Simulation summary

| compound | symmetry | theory | result |
|---|---|---|---|
| Tl3RhO6 | R-3 | r2SCAN | stiffness coefficient c15 10.3 GPa |
| Sr2Ag4GaSn3 | P-4m2, No. 115 | r2SCAN | stiffness coefficient c11 81.0 GPa; stiffness coefficient c12 34.0 GPa; stiffness coefficient c13 54.0 GPa; stiffness coefficient c33 84.2 GPa; stiffness coefficient c44 18.7 GPa; stiffness coefficient c66 19.7 GPa |
| LaAl12 | I4/mmm | r2SCAN | stiffness coefficient c11 150 GPa; stiffness coefficient c12 51.7 GPa; stiffness coefficient c13 55.6 GPa; stiffness coefficient c33 125 GPa; stiffness coefficient c44 37.2 GPa; stiffness coefficient c66 21.6 GPa |
| Sr3Ir4Si4 | I-43m, No. 217 | r2SCAN | stiffness coefficient c11 226 GPa; stiffness coefficient c12 85.5 GPa; stiffness coefficient c44 56.6 GPa |